With r2SCAN with spin–orbit coupling, we obtain for C7H9ClO3 (space group P2_1, monoclinic) a r2SCAN gap with the coupling of 3.19 eV. With r2SCAN with spin–orbit coupling, we obtain for Rb2NpTa3O12 (space group R-3m, rhombohedral) a r2SCAN gap with the coupling of 0.79 eV. Calculations on Al4SnSe7 (space group Pmn2_1, orthorhombic) with r2SCAN with spin–orbit coupling yield a r2SCAN gap with the coupling of 2.53 eV. Calculations on Tl2AsHS4 (space group P1, triclinic) with r2SCAN with spin–orbit coupling yield a r2SCAN gap with the coupling of 1.78 eV. With r2SCAN with spin–orbit coupling, we obtain for NaHF2 (space group Pnnm, orthorhombic) a r2SCAN gap with the coupling of 8.11 eV. With r2SCAN with spin–orbit coupling, we obtain for LiBiIn4S8 (space group R3m) a r2SCAN gap with the coupling of 0.34 eV.